Simulation summary

Crystal & Symmetry & Functional & Effective mass of electrons [m_e] \\
\hline
orthorhombic F$_2$K$_3$Rb$_3$Te$_2$ & Fmmm & DFT-LDA & 0.24 \\